Within BLYP, the magnesium gallium tin oxide MgGa$_{2}$SnO$_{6}$ (R3) is found to have a calculated E$_{g}$ (direct) of 2.689 eV.

Holes in InPO4 (Pnma) was studied in HSE06+SOC, where its peak τ-scaled power factor σS²/τ at 300 K equals 18 ×10¹⁰ W/(m K² s), its peak τ-scaled power factor σS²/τ at 600 K equals 34 ×10¹⁰ W/(m K² s) and its peak τ-scaled power factor σS²/τ at 900 K equals 38 ×10¹⁰ W/(m K² s).

Within rev-vdW-DF2, gray Se is found to have a lowest zone-centre optic mode frequency (negative when imaginary) of 122.1 cm^-1, a lattice thermal conductivity at 300 K, averaged over x, y and z of 2.649 W/(m K), a κ$_{L}$ perpendicular to c at 300 K of 1.539 W/(m K), a c-axis κ$_{lat}$ at 300 K of 4.870 W/(m K) and an orientation-averaged phonon thermal conductivity at 300 K for isotopically pure material of 2.702 W/(m K). In the lab, it shows a thermal conductivity of 2 W/(m K) (298 K), a thermal conductivity of 1.31 W/(m K) (gray (trigonal), in the basal plane, 298 K) and a thermal conductivity of 4.52 W/(m K) (A8, along c).

Within r²SCAN+U, triple perovskite Ba$_{3}$NiNb$_{2}$O$_{9}$ is found to have an effective mass of electrons in the (001) plane of 1.2 m_0 and a m$_{e}$* along c of 2.4 m_0.

Within Boltzmann equation in r²SCAN, Zn$_{2}$AlO$_{2}$N (Cmc2$_{1}$) is found to have a fractional contribution of intermode tunnelling to κ$_{ph}$ at T = 300 K from the phonon Boltzmann equation in r2SCAN of 0.74 %, a r2SCAN Boltzmann-transport lattice thermal conductivity anisotropy (highest/lowest direction) at 300 K of 1.13, a lattice thermal conductivity along the least conductive direction at 300 K (r2SCAN) of 23.6 W/(m K), an average phonon linewidth-to-frequency ratio at 300 K from the Boltzmann transport equation with r2SCAN of 1.00 % and a directionally averaged lattice thermal conductivity κ$_{L}$ at 300 K from the r2SCAN phonon BTE of 25.53 W/(m K).

Within GW (G₀W₀@HSE06), the magnesium beryllium zinc sulfide MgBeZn$_{4}$S$_{6}$ (Cm) (ε = +2% along [100], all other strain components zero) is found to have a calculated E$_{g}$ (direct) of 4.395 eV.

the lanthanum lead oxide La$_{4}$Pb$_{2}$O (I4/mmm) (fixed La$_{4}$Sn$_{2}$O cell) was studied in vdW-DF, where its calculated energy gap equals 0.00 eV.

LiZnP (F-43m) was studied in the RPA on formation and cohesion (on r²SCAN's orbitals), where its E$_{coh}$ (RPA) equals 2.62 eV atom⁻¹ and its RPA energy of formation ΔE$_{f}$ equals -0.659 eV atom⁻¹.

Within r²SCAN, the neodymium europium vanadium selenide Nd$_{2}$EuVSe$_{6}$ (Pnnm) (remark: 4f moments left out; the magnetic order is undecided) is found to have a magnetic moment per atom of 0.81 Bohr magnetons per atom.

Ti$_{3}$Po$_{2}$O$_{10}$ (Pbcn) was studied in r²SCAN, where its calculated energy gap equals 2.83 eV.

Within HSE06, the (10$\bar{1}$0) surface of glaserite K$_{3}$Na(SO$_{4}$)$_{2}$ (top layer half a layer of KNa, then 2 O, from the bulk band edges) is found to have a surface IP of 6.20 eV.

C49 HfGe$_{2}$ ((010) in-plane biaxial strain of -4.5%, no out-of-plane cell relaxation) was studied in optB88-vdW, where its DOS near E$_{F}$ (about ±0.2 eV) equals 0.283 states/eV per atom, its elastic strain energy equals 70.59 meV atom⁻¹ and its avg. in-plane stress (+ = tension) equals -15.12 GPa.